Simulation summary

Within r2SCAN+rVV10, K2YPuSe4 [P2/m] is found to have a ΔE_hull of 3 meV per atom, a cohesion energy of 4.53 eV atom⁻¹, a theoretical density of 5.15 g/cc and a spin-orbit-corrected formation energy per atom of -1.935 eV atom⁻¹.

Cs5InPb8 [R-3m] was studied in r2SCAN, where its ΔE_hull equals 0.0 meV per atom, its cohesion energy equals 2.37 eV atom⁻¹, its theoretical density equals 6.44 g/cc and its spin-orbit-corrected formation energy per atom equals -0.380 eV atom⁻¹.

Within r2SCAN+U, RbK2UF6 [R3] is found to have a ΔE_hull of 57 meV per atom and a theoretical density of 3.99 g/cc.

Tl4VBr7 [C2/m] was studied in r2SCAN+U+rVV10, where its ΔE_hull equals 39 meV per atom, its theoretical density equals 6.17 g/cc and its spin-orbit-corrected formation energy per atom equals -0.896 eV atom⁻¹.

Within r2SCAN+rVV10, Ba4CaTe5 [R-3m] is found to have a ΔE_hull of 18 meV per atom, a cohesion energy of 4.42 eV atom⁻¹, a theoretical density of 5.00 g/cc and a spin-orbit-corrected formation energy per atom of -2.051 eV atom⁻¹.

RbPbCuCl4 [P21/m] was studied in r2SCAN+rVV10, where its ΔE_hull equals 29 meV per atom, its cohesion energy equals 3.36 eV atom⁻¹, its theoretical density equals 4.54 g/cc and its spin-orbit-corrected formation energy per atom equals -1.417 eV atom⁻¹.

Within r2SCAN, Na3LiPu3S8 [R-3m] is found to have a ΔE_hull of 68 meV per atom, a cohesion energy of 4.20 eV atom⁻¹, a theoretical density of 4.97 g/cc and a spin-orbit-corrected formation energy per atom of -1.671 eV atom⁻¹.

Within r2SCAN+U, YNiF5 [C2/c] is found to have a ΔE_hull of 69 meV per atom and a theoretical density of 4.03 g/cc.

Li2MnCr2Ti2(PO4)6 [P-1] was studied in r2SCAN+U, where its ΔE_hull equals 5 meV per atom and its theoretical density equals 3.16 g/cc.

Ca4AsNSe [I4mm] was studied in r2SCAN, where its ΔE_hull equals 34 meV per atom, its cohesion energy equals 4.20 eV atom⁻¹ and its theoretical density equals 3.35 g/cc.

Ce3ScO4Br4 [Amm2] was studied in r2SCAN+rVV10, where its ΔE_hull equals 47 meV per atom, its cohesion energy equals 6.03 eV atom⁻¹ and its theoretical density equals 5.79 g/cc.

Cs2MnNb6Cl18 [R-3] was studied in r2SCAN+U, where its ΔE_hull equals 0.0 meV per atom and its theoretical density equals 3.84 g/cc.